formula  space group  method  result
trigonal ZrTi2N3  No. 164  r²SCAN  unit cell volume 62.28 Å³; number of formula units Z 1
rhombohedral AuTaBr6  No. 148  PET-OMAD-S+D3(BJ) (machine-learned potential)  cell volume (hexagonal axes, 24 atoms) 620.1 Å³
tetragonal MnPd4CuGa2  No. 123  r²SCAN  volume of the conventional unit cell 113.3 Å³; number of formula units Z 1
monoclinic CaSnAs2O8  No. 12  vdW-DF-cx  volume of the conventional unit cell (24 atoms) 322.5 Å³
cubic CrNi3S4  No. 215  r²SCAN  unit cell volume (8 atoms) 138.4 Å³
Co5SbO12  C2/m  PBE+D3(BJ)  volume of the unit cell (Z = 2) 380.9 Å³; volume per atom 10.58 Å³
hexagonal BAs  No. 187  GFN1-xTB (tight binding)  cell volume V (Z = 2) 69.37 Å³
HgSb2S2Cl2  C2/m  r²SCAN  cell volume V 398.2 Å³; number of formula units Z 2
orthorhombic FeRh14Cu  No. 38  r²SCAN  unit cell volume (Z = 2) 434.2 Å³; volume per atom 13.57 Å³
tetragonal LaSbTe  No. 129  r2SCAN+D4  unit cell volume 187.1 Å³; number of formula units Z 2
monoclinic Nb2As3  No. 12  SevenNet-l3i5 (machine-learned potential)  unit cell volume (Z = 4) 384.4 Å³
Bi2SbGaTe6  Cm  r2SCAN+rVV10  unit-cell volume 660.1 Å³; number of atoms in the cell 20; volume per atom 33.01 Å³
orthorhombic ZrNbFe2P2  No. 31  PET-OMat-S (machine-learned potential)  volume of the unit cell (12 atoms) 160.5 Å³
tetragonal V5C4  No. 87  PBEsol  unit cell volume 172.4 Å³; number of atoms in the cell 18
orthorhombic Na4SbTaAs4  No. 23  PBE  unit-cell volume 582.6 Å³; number of formula units Z 2
trigonal Ti3Nb3Al2C4  No. 156  PET-MAD-S 1.6 (machine-learned potential)  cell volume V 155.7 Å³; number of formula units Z 1